First-principles data

W14TaMo (I-42m, No. 121) by EAM (force field) → volume of the unit cell (Z = 2) 534.7 Å³, volume per atom 16.71 Å³